Calculated properties

[DFT-LDA] alpha-tin monoxide: cell volume (4 atoms) = 66.55 Å³
[PET-MAD-S 1.6 (machine-learned potential)] YCuZnAl₂ in I4mm: cell volume (Z = 2) = 176.9 Å³